Sr5V3O12F [P63/m], neutral V vacancy, V-rich
functional: DFT (r2SCAN)
E_f (unrelaxed): 17.06 eV
net moment change: 1 μB

HoAuSn [F-43m], neutral Au vacancy, Au-rich
functional: DFT (r2SCAN)
E_f (unrelaxed): 2.35 eV

Ga9Pt2Y3 [Immm, #71], neutral yttrium-site vacancy, 4i site at (0, 0, 0.32), Y-rich conditions
functional: DFT (r2SCAN)
E_f (unrelaxed): 3.52 eV
net moment change: 0.0 μB

Y2P4O13 [C2221], neutral O vacancy, site 4b at 0 0.41 0.25, O-rich
functional: DFT (r2SCAN)
E_f (unrelaxed): 5.42 eV
net moment change: 0.0 μB

C15 NbCr2 [Fd-3m], neutral Nb vacancy, Nb-rich
functional: DFT (r2SCAN)
E_f (unrelaxed): 4.51 eV

Sr3CaIrO6 [R-3c], neutral Ca vacancy, Ca-rich
functional: DFT (r2SCAN)
E_f (unrelaxed): 6.63 eV
net moment change: 2 μB

GaPtZr [P-62c, #190], neutral zirconium-site vacancy, Zr-rich growth conditions
functional: DFT (r2SCAN)
E_f (unrelaxed): 4.06 eV
net moment change: 0.0 μB

iron digermanide [I4/mcm, #140], neutral iron-site vacancy, Fe-rich growth conditions
functional: DFT (r2SCAN)
E_f (unrelaxed): 1.37 eV
net moment change: 2.6 μB

Al2Fe3Si4 [Cmcm, #63], neutral iron-site vacancy, 4c site (0, 0.15, 0.25), under Fe-rich conditions
functional: DFT (r2SCAN)
E_f (unrelaxed): 2.68 eV
net moment change: 0.0 μB

Bi3O2S3 [I4/mmm, #139], neutral sulfur-site vacancy, in the sulfur-rich limit, 4e position at fractional coordinates 0, 0, 0.48
functional: r2SCAN+rVV10
E_f (unrelaxed): 1.27 eV
net moment change: 0.0 μB

Al4TiO8 [C2/m], neutral O vacancy, site 4i at 0.36 0 0.54, O-rich
functional: DFT (r2SCAN)
E_f (unrelaxed): 7.33 eV
net moment change: 2 μB

2H delafossite CuO2Y, neutral copper-site vacancy, Cu-rich growth conditions
functional: DFT (r2SCAN)
E_f (unrelaxed): 2.25 eV

Mg4N4Ti [P-1, #2], neutral nitrogen-site vacancy, 2i site at (0.34, 0.32, 0.53), N-rich conditions
functional: DFT (r2SCAN)
E_f (unrelaxed): 3.76 eV
net moment change: 1 μB

MgZn2-type Al2Hf, neutral aluminum-site vacancy, 2a site (0, 0, 0), Al-rich conditions
functional: DFT (r2SCAN)
E_f (unrelaxed): 2.29 eV

chalcopyrite cadmium tin arsenide, neutral tin-site vacancy, Sn-rich growth conditions
functional: r2SCAN+rVV10
remark: ends as As on Sn's site beside a vacancy of As
E_f (unrelaxed): 4.53 eV

Al2B24C [Pnn2, #34], neutral aluminum-site vacancy, 2b site (0, 0.5, 0.31), under Al-rich conditions
functional: DFT (r2SCAN)
remark: Another defect let the crystal relax to a form that is 3 meV per atom lower, so the crystal may be unstable, though in a metal so small a gain may come from the sampling of k-points
E_f (unrelaxed): -4.01 eV

AuCsO [I4/mmm, #139], neutral gold-site vacancy, Au-rich growth conditions
functional: r2SCAN+rVV10
E_f (unrelaxed): 1.58 eV
net moment change: 1 μB

LSO [P2_1/c, #14], neutral oxygen-site vacancy, in the oxygen-rich limit, 4e position at fractional coordinates 0.36, 0.06, 0.68
functional: DFT (r2SCAN)
E_f (unrelaxed): 6.47 eV
net moment change: 0.0 μB

La6MnGe2S14 [P3], neutral Ge vacancy, site 1b at 1/3 2/3 0.58, Ge-rich
functional: DFT (r2SCAN)
E_f (unrelaxed): 6.00 eV
net moment change: 0.0 μB

La2RuAgN [P4/mmm], neutral N vacancy, N-rich
functional: DFT (r2SCAN)
E_f (unrelaxed): 3.95 eV
net moment change: 0.0 μB

Ni2SbZr [P6_3/mmc, #194], neutral zirconium-site vacancy, Zr-rich growth conditions
functional: DFT (r2SCAN)
E_f (unrelaxed): 4.10 eV
net moment change: 0.0 μB

Hf4N4Ti [I4/m, #87], neutral nitrogen-site vacancy, N-rich growth conditions
functional: DFT (r2SCAN)
E_f (unrelaxed): 3.94 eV
net moment change: -1.3 μB

Mg3MoO6 [R3], neutral Mg vacancy, site 3a at 0 0 0, Mg-rich
functional: DFT (r2SCAN)
E_f (unrelaxed): 9.53 eV
net moment change: 2 μB

rock salt yttrium monoselenide, neutral selenium-site vacancy, Se-rich growth conditions
functional: DFT (r2SCAN)
E_f (unrelaxed): 4.38 eV